DD-RSH-CAM predicts that orthorhombic ZrSrO3 [Pnma, orthorhombic] has a computed fundamental gap at the DD-RSH-CAM level of 6.61 eV.
DD-RSH-CAM gives zincite (ZnO) a computed fundamental gap at the DD-RSH-CAM level of 3.95 eV. As measured, ZnO (P63mc) has a band gap of 3.35 eV (wurtzite, 300 K, direct).